DFT results

Within r2SCAN, Fe3Pt4Si (space group #139) (fixed Fe3Co4Si cell) is found to have a second-order elastic constant C44 of 147.4 GPa and a maximum spin magnetic moment on a single atom of 2.861 μ_B.